Computed values

According to r²SCAN, BaVSe4 (P1) has a conventional cell volume of 942.8 Å³, a number of atoms in the cell of 36 and a volume per atom of 26.19 Å³.
According to PBE+D3(BJ), BiSbTe3 (R3m) has a unit cell volume (hexagonal axes, 15 atoms) of 487.8 Å³.
At the revTPSS level, K2GeCl6 (I4/m) shows a volume of the unit cell (18 atoms) of 470.4 Å³.
According to HSE06+D3, C10H2F4O2S (P-1) has a cell volume V (38 atoms) of 459.7 Å³.
At the r²SCAN level, AlB2-type magnesium diboride (P6/mmm) shows a conventional cell volume of 28.62 Å³ and a number of formula units Z of 1.
According to HSE06, Al2In3BP6 (P3m1) has a conventional cell volume of 258.2 Å³, a number of atoms in the cell of 12 and a volume per atom of 21.51 Å³.
According to MACE-MPA-0+D3(BJ) (machine-learned potential), InAlSc2N4 (Pmm2) has a volume of the conventional unit cell of 86.63 Å³ and a number of atoms in the cell of 8.
According to r²SCAN, double perovskite TaScCa2O6 has a cell volume V (Z = 2) of 243.8 Å³.
According to SevenNet-l3i5 (machine-learned potential), B11 CuTi has a volume of the conventional unit cell (4 atoms) of 57.53 Å³.
At the PBEsol level, Al3Ti2W (Amm2) shows a unit cell volume (12 atoms) of 185.0 Å³.
At the PBE level, Li2TaNbO6 (C2) shows a unit-cell volume of 250.8 Å³ and a number of atoms in the cell of 20.
At the MACE-MPA-0 (machine-learned potential) level, Ga2PSb (P3m1) shows a unit cell volume of 102.0 Å³ and a number of formula units Z of 1.